First-principles data

According to r2SCAN+U+rVV10, KPbTiCl₆ [Cc] has a Vzz(Ti) of 7.15 ×10²¹ V/m², a Ti quadrupolar asymmetry parameter ηQ of 0.18, a Ti quadrupolar coupling magnitude of 42.7 MHz and a highest-frequency Ti NQR line of 9.12 MHz.
According to r2SCAN, SrMg₄Pt [Pmma] has a modulus of rigidity (G) of 22.3 GPa, an elastic modulus of 56.4 GPa, a Poisson's ratio (μ) of 0.27, a ρ of 4.25 g/cm3, an incompressibility K of 40.2 GPa and a universal elastic anisotropy index of 0.63.
At the r2SCAN level, MnRhTiTe4 [P1] shows a Mn-3d N(EF) per eV per Mn atom of 0.22, a Rh-4d N(EF) per eV per Rh atom of 0.77, a Ti-3d N(EF) per eV per Ti atom of 0.42, a Te-5s N(EF) per eV per Te atom of 0.024 and a Te-5p N(EF) per eV per Te atom of 0.20.
According to r2SCAN, Ni4ZnAl3 [P4/mmm] has an absorption cross section per unit volume of a small sphere in water from 400 to 700 nm of 23 μm²/μm³ and an absorption cross section per unit volume of a small sphere in water from 700 to 1350 nm of 7.3 μm²/μm³.
According to Meep, on r2SCAN+rVV10, Ta₅SiSb₂ [I4/mcm] has a contrast of the reticle's dense line/space pattern of 96.4 % and a mask ΔBF between two pitches of 5.6 nm.
According to r2SCAN, LaYMgIn [F-43m] has a CIELAB lightness L* of 81, a colour parameter a* of 0.00, a b* (CIELAB color) of 2 and a C* of 2.
According to r2SCAN, Tl₂F₅ [C2/c] has a Vzz(Tl) of 9.05 ×10²¹ V/m² and a Tl quadrupolar asymmetry parameter ηQ of 0.51.
According to r2SCAN+rVV10, Pbam Ti₉Se₂(010)/I4/mmm Ba₄Sb₂O(001) has a closest atomic contact across the interface of 2.90 Å and an interface dipole barrier of 1.39 eV.
At the HSE06 level, the random-alloy phase of ZnSn(As₀.₆₂₅P₀.₃₇₅)₂ [I-42d] shows a computed band gap with SOC of 1.03 eV and a computed band gap bowing parameter of 0.09 eV.
At the r2SCAN level, HfTi₂N₄ [Fd-3m] shows a V/N of 11.6 Å^3/atom.
According to rSCAN, copper(I) tetracyanoborate [P-43m] (biaxially strained by +2% in the (110) plane) has a computed bandgap energy of 3.30 eV.
According to r2SCAN + spin-orbit coupling, RbF₃ [P2₁2₁2₁] has a magnitude of the valence-band spin splitting of 0.00 meV and an energy separation of the spin-split conduction bands of 0.00 meV.
According to LAK, orthorhombic silver niobate [Pbcm] has an E_f of -2.21 eV per atom.
According to r2SCAN+rVV10, K₃GdP₂S₈ [P2₁] has a V/N of 25.1 Å^3/atom.
According to r2SCAN, LaZr₂F₁₁ [Ibam] has a bulk modulus B of 85 GPa.
At the r2SCAN level, AgAu₂Bi₂ [P4/mbm] shows an absorption cross section per unit volume of a small sphere in water from 400 to 700 nm of 12 μm²/μm³ and an absorption cross section per unit volume of a small sphere in water from 700 to 1350 nm of 3.6 μm²/μm³.
At the r2SCAN level, Fe₂Rh₃Ir₄ [C2/m] shows a number of electrons in occupied 3d states per Fe atom of 6.5, a DOS-weighted average of E − EF over occupied Fe 3d states of -3.59 eV, a number of electrons in occupied 4d states per Rh atom of 8.2, a DOS-weighted average of E − EF over occupied Rh 4d states of -3.17 eV, a number of electrons in occupied 5d states per Ir atom of 7.9 and a DOS-weighted average of E − EF over occupied Ir 5d states of -3.73 eV.
According to r2SCAN, YSc₃ [P-6m2] has a 450 nm reflectance of 58 %, a 550 nm reflectance of 55 %, a 633 nm reflectance of 54 % and a 650 nm reflectance of 53 %.
At the r2SCAN level, LaPd₂Al₃ [P6/mmm] shows a ρ (I ∥ a) at 300 K of 16 micro-ohm cm and a c-axis resistivity at 300 K of 14 micro-ohm cm.
According to r2SCAN, Ga₂Ti₅N₃ [R-3m] has a modulus of rigidity (G) of 122 GPa, an elastic modulus of 301 GPa, a Poisson's ratio (μ) of 0.23, a ρ of 5.72 g/cm3, an incompressibility K of 184 GPa and a universal elastic anisotropy index of 0.09.
At the HSE06 + spin-orbit coupling level, conduction electrons in ordered Hg₀.₅Zn₀.₅Te [Cm] shows a thermopower at 600 K for a doping level of 1e+18 cm⁻³ of -246 μV/K and a thermopower at 600 K for a doping level of 1e+19 cm⁻³ of -96 μV/K.
According to r2SCAN, Ta₄MnPt₅ [P4/mmm] has an E_f of -0.70 eV per atom.
At the HSE06 level, AgCu2SbS4 [I-42m] shows a computed bandgap energy of 0.70 eV.
At the MACE-MPA-0 (machine-learned potential) level, NaAuSrSe₂ [P2/c] shows a polycrystalline shear modulus in the Voigt-Reuss-Hill approximation of 13.02 GPa, a VRH-averaged elastic modulus E of 34.24 GPa, a polycrystalline Poisson's ratio ν (Hill average) of 0.315, a vL (polycrystal) of 2.963 km/s, a transverse sound velocity vt of the polycrystalline aggregate of 1.541 km/s and a Debye temperature derived from elastic moduli of 168.7 K.